Simulation summary

compound  space group  case  method  remark  result
tetragonal Ca2PdPt4Sb3  P-4m2  -  r2SCAN  -  volume-normalised absorption cross-section of a small spherical particle in water over 400–700 nm 23 μm²/μm³; volume-normalised absorption cross-section of a small spherical particle in water over 700–1350 nm 8.2 μm²/μm³
orthorhombic LiAgSnBr4  Imma  -  r2SCAN+rVV10  -  ΔE_hull 45 meV/atom; E_coh 2.96 eV atom⁻¹; theoretical density 4.58 g/cm^3; formation energy per atom including spin-orbit coupling -0.924 eV atom⁻¹
rhombohedral B5P3AsSb  R3m  -  LDA  -  calculated Eg (direct) 1.729 eV
SrPd6Ga12  R-3m  -  r2SCAN  -  ΔHf -0.5 eV atom⁻¹
triclinic TlCoFe2Cl8  P-1  -  r2SCAN  -  magnetic Curie temperature 109 K; molecular-field ordering temperature 188 K; Curie-Weiss temperature θCW -129 K; total magnon bandwidth W_mag 46 meV
tetragonal NaMnSb  P4/nmm  temp. 300 K  r2SCAN  -  cubic-to-harmonic force ratio in percent at classical thermal displacements 22; 4ph percentage of the scattering rate of heat-carrying modes 10; percentage of lattice thermal conductivity from wave-like tunnelling 2
monoclinic Cd3Se2S  Cc  vacancy on the Se sublattice, Wyckoff position 4a at (0.38, 0.08, 0.13), chemical potentials most favourable to the defect  r2SCAN+rVV10 with HSE06 band edges  -  E_form (EF at midgap) 1.22 eV
hausmannite (manganomanganic oxide)  -  -  r2SCAN+U, from the elastic constants  -  longitudinal sound velocity vl (polycrystalline average) 6.59 km/s; transverse elastic wave velocity vt of the polycrystalline material 3.21 km/s; θD from the elastic constants Cij 473 K
tetragonal VCoPt14  P4/mmm  -  r2SCAN  -  ρλ figure of merit along the worst transport axis 10.2 ×10⁻¹⁶ Ω m²; transport spin polarization Pt 1 %
orthorhombic CaNi10P6 (2 1 0) surface  Pnma  -  r2SCAN  -  r2SCAN-calculated hydrogen adsorption energy ΔE_H -0.691 eV
Tl2SrSe2  R-3m  -  r2SCAN+rVV10 shifted to the HSE06 gap  -  calculated onset–gap separation (E_onset − E_gap) 0.45 eV; direct absorption onset at α = 10 μm⁻¹ 2.85 eV; absorption coefficient at 589 nm from direct transitions 0.67 per μm; ideal solar cell efficiency η (thickness L = 0.5 μm, direct absorption) 16.8 %
rhombohedral RbIO3(11-20) on cubic SiC2N4(100)  -  -  r2SCAN+rVV10 with HSE06 band edges  -  valence band offset of RbIO3 with respect to SiC2N4 -0.594 eV; conduction band offset of RbIO3 with respect to SiC2N4 -2.57 eV
FeSi-type manganese silicide  -  +1.5% (001) biaxial strain  PET-OMat-S (machine-learned potential)  -  frequency of the lowest Γ-point optical mode (negative values denote imaginary frequencies) 190.8 cm-1
orthorhombic SiTe2 (silicon ditelluride)  Ibam  -  G0W0 with spin-orbit coupling  -  calculated bandgap 1.6 eV
CuGeIrS4  Imma  -  r2SCAN  -  calculated lowest direct bandgap including spin-orbit interaction 0.87 eV
rhombohedral Ti6CN5  R32  -  PBEsol  -  frequency of the lowest Γ-point optical mode (negative values denote imaginary frequencies) 171.7 cm-1
rhombohedral In3CrS6  R3  -  r2SCAN and PBEsol+U  -  static dielectric constant 20
Mg5PdAg2  Pbam  -  r2SCAN  -  ΔHf -0.3 eV atom⁻¹
trigonal CsCaAsI6  P312  -  r2SCAN+rVV10  -  ΔE_hull 86 meV/atom; E_coh 2.69 eV atom⁻¹; theoretical density 3.88 g/cm^3; formation energy per atom including spin-orbit coupling -1.036 eV atom⁻¹
orthorhombic BaFeSi4O10  P2_12_12  temp. 300 K  r2SCAN+U  -  median group speed of heat-conducting phonon modes 2.0 km/s
orthorhombic Ca2YGaTe5 (1 0 0) surface  Cmc2_1  terminated by Ca2YGaTe5 over Ca2YGaTe5, from the bulk band edges  HSE06  -  surface ionisation energy 5.4 eV
orthorhombic BaNpO4  Pbcm  -  r2SCAN+rVV10  -  bulk modulus B0 105 GPa
monoclinic CuCdGaS3  Cc  ordered, space group P1, 71% unlike pairs  AM05  doubtful: it includes the strain energy of another functional's geometry  relative energy E_rel (reference: Cm ordering) 1.395 meV/atom
monoclinic Zn2Si2AsP3  C2  vacancy on the P sublattice, 2b site (0, 0.74, 0.5)  r2SCAN with HSE06 band edges  -  0–0 transition energy for electron capture starting from charge state +1 0.99 eV; E_rel (e⁻ capture at q = +1) 0.19 eV; average phonon energy ⟨ħω⟩ for electron trapping at a defect of charge +1 34 meV; classical ΔEb for nonradiative electron capture at charge +1 0.84 eV; emission peak energy for radiative electron capture in charge state +1 0.80 eV; luminescence band width at room temperature for capture of an electron by the defect with charge +1 0.25 eV
hexagonal CaRh6Bi4  P-6m2  -  r2SCAN  -  mean atomic volume 20 Å³ per atom
In2SnSe  I-42d  -  Boltzmann equation in the hybrid HSE06  without scattering by electrons, k-mesh untested  lattice thermal conductivity anisotropy ratio κ_max/κ_min at room temperature (BTE, HSE06) 1.08; lattice thermal conductivity along the least conductive direction at room temperature (BTE, HSE06) 3.64 W m-1 K-1; directionally averaged HSE06 κL at room temperature 3.83 W m-1 K-1
CaAu2O4  I41/a  holes  r2SCAN+SOC  -  Seebeck coefficient at 600 K and a carrier concentration of 1e+18 cm⁻³ 784 uV/K; Seebeck coefficient at 600 K and a carrier concentration of 1e+19 cm⁻³ 587 uV/K; Seebeck coefficient at 600 K and a carrier concentration of 1e+20 cm⁻³ 392 uV/K; Seebeck coefficient at 600 K and a carrier concentration of 1e+21 cm⁻³ 221 uV/K
tetragonal Li2MnSiSe4  I-42m  +1.5% (001) biaxial strain  r2SCANh  -  maximum spin magnetic moment on a single atom 4.502 μ_B
Pd4Au3Sn2  C2/m  -  r2SCAN  -  avg. Im ε_inter for λ from 800 to 2500 nm 31
orthorhombic SnICl  Pnma  electrons as charge carriers  HSE06+SOC  -  Seebeck coefficient at room temperature and a carrier concentration of 1e+18 cm⁻³ -519 uV/K; Seebeck coefficient at room temperature and a carrier concentration of 1e+19 cm⁻³ -321 uV/K; Seebeck coefficient at room temperature and a carrier concentration of 1e+20 cm⁻³ -137 uV/K; Seebeck coefficient at room temperature and a carrier concentration of 1e+21 cm⁻³ -45 uV/K
YScAu6  C2/m  -  r2SCAN  -  electric field gradient Vzz at Y 2.28 ×10²¹ V/m²; Y quadrupolar asymmetry parameter ηQ 0.48; electric field gradient Vzz at Sc -0.62 ×10²¹ V/m²; Sc quadrupolar asymmetry parameter ηQ 0.26; magnitude of the Sc quadrupole coupling constant 3.32 MHz; position of the highest-frequency peak in the scandium NQR spectrum 0.707 MHz
orthorhombic Ag3PSe4  Pmn2_1  -  HSE06  -  calculated bandgap 1.3 eV